{"formula": "AlBN2", "sg": "Pmn21", "case": "under biaxial strain of +3% in the (100) plane", "xc": "HSE06+BSE", "lowest direct exciton binding energy [eV]": 0.386, "n at 589 nm including e–h interaction": 2.247}